{"formula": "NaAgPtBr6", "sg": "#163", "xc": "r²SCAN+rVV10", "cell volume V [Å³]": 480.8, "number of atoms in the cell": 18}
{"formula": "C20H20CoN2O8", "sg": "#2", "xc": "r²SCAN+rVV10", "cell volume V [Å³]": 442.2, "number of formula units Z": 1}
{"formula": "RhAl5Ir3", "sg": "#44", "xc": "MACE-MPA-0 (machine-learned potential)", "cell volume V (18 atoms) [Å³]": 255.4, "volume per atom [Å³]": 14.19}
{"formula": "rucklidgeite (PbBi2Te4)", "xc": "rev-vdW-DF2", "cell volume V (hexagonal axes, 21 atoms) [Å³]": 724.5}
{"formula": "GdPdPb", "sg": "P-62m", "xc": "DFT-r2SCAN", "cell volume V (9 atoms) [Å³]": 207.8}
{"formula": "Co2In2Ge", "sg": "#164", "xc": "DFT-r2SCAN", "cell volume V (Z = 1) [Å³]": 79.31, "volume per atom [Å³]": 15.86}
{"formula": "CaCdO2", "sg": "#123", "xc": "DFT-PBEsol", "cell volume V (Z = 1) [Å³]": 52.77}
{"formula": "LaCoAl4", "sg": "#51", "xc": "DFT-PBEsol", "cell volume V (Z = 2) [Å³]": 212.4}
{"formula": "TiNbGe2Si2", "sg": "C2", "xc": "MACE-MPA-0 (machine-learned potential)", "cell volume V (Z = 2) [Å³]": 183.6}
{"formula": "double perovskite Ba2ScNbO6", "sg": "Fm-3m", "xc": "DFT-PBE", "cell volume V [Å³]": 571.1, "number of formula units Z": 4}
{"formula": "Be2AlCN", "sg": "#160", "xc": "DFT-r2SCAN", "cell volume V (hexagonal axes, Z = 6) [Å³]": 247.8}
{"formula": "Na3V5O14", "sg": "#157", "xc": "DFT-r2SCAN", "cell volume V (22 atoms) [Å³]": 307.6}
{"formula": "digallium trisulfide", "sg": "#164", "xc": "HSE06+D3", "cell volume V (Z = 2) [Å³]": 195.8}
{"formula": "ZnCd2Al2S6", "sg": "#1", "xc": "SG4", "cell volume V (11 atoms) [Å³]": 248.0}
{"formula": "skippenite (Bi2TeSe2)", "sg": "#166", "xc": "r²SCAN+rVV10", "cell volume V (hexagonal axes, Z = 3) [Å³]": 464.1}
{"formula": "B4NP2As", "sg": "#6", "xc": "DFT-r2SCAN", "cell volume V [Å³]": 84.92, "number of formula units Z": 1}
{"formula": "aluminium tungstate", "sg": "#60", "xc": "SCAN", "cell volume V (Z = 4) [Å³]": 1035, "volume per atom [Å³]": 15.22}
{"formula": "perovskite NaOsO3", "xc": "DFT-PBEsol", "cell volume V [Å³]": 214.7, "number of formula units Z": 4}
{"formula": "AgAuPS3", "sg": "#5", "xc": "r²SCAN+D4", "cell volume V (24 atoms) [Å³]": 524.9}
{"formula": "MgZnC4N4S4", "sg": "#82", "xc": "DFT-r2SCAN", "remark": "doubtful: two programs disagree under PBEsol", "cell volume V (28 atoms) [Å³]": 598.3, "volume per atom [Å³]": 21.37}
{"formula": "SiC", "sg": "P-3m1", "xc": "GFN1-xTB (tight binding)", "cell volume V [Å³]": 91.92, "number of atoms in the cell": 8}
{"formula": "Mg2Cd4ZnSe7", "sg": "#160", "xc": "PET-MAD-S 1.6 (machine-learned potential)", "cell volume V (hexagonal axes) [Å³]": 1142, "number of atoms in the cell": 42, "volume per atom [Å³]": 27.20}
{"formula": "rock-salt zirconium(III) nitride", "xc": "DFT-r2SCAN", "cell volume V (Z = 4) [Å³]": 96.16, "volume per atom [Å³]": 12.02}
{"formula": "Li2FeGaO4", "sg": "#10", "xc": "r²SCAN+U", "cell volume V (8 atoms) [Å³]": 71.84, "volume per atom [Å³]": 8.980}
{"formula": "LaNiRuSi2", "sg": "#129", "xc": "DFT-r2SCAN", "cell volume V (10 atoms) [Å³]": 168.7}
{"formula": "FeCu2Al4", "sg": "I4/mmm", "xc": "r²SCAN+rVV10", "cell volume V (Z = 2) [Å³]": 190.8}
{"formula": "YReRu2Si2", "sg": "#65", "xc": "optB88-vdW", "cell volume V (Z = 2) [Å³]": 198.7}
{"formula": "ScInC3N6", "sg": "#161", "xc": "DFT-r2SCAN", "cell volume V (hexagonal axes, Z = 6) [Å³]": 911.6, "volume per atom [Å³]": 13.81}
{"formula": "NiAs-type PtSn", "xc": "revTPSS", "cell volume V [Å³]": 79.65, "number of formula units Z": 2}
{"formula": "C4H9Cl2F3O3PTeSb", "sg": "#14", "xc": "r²SCAN+D3(BJ)", "cell volume V (Z = 4) [Å³]": 1253}
{"formula": "ZrIrSb", "sg": "#189", "xc": "DFT-r2SCAN", "cell volume V [Å³]": 176.8, "number of atoms in the cell": 9}
{"formula": "FrLiF2", "sg": "#15", "xc": "DFT-r2SCAN", "cell volume V [Å³]": 600.6, "number of atoms in the cell": 32}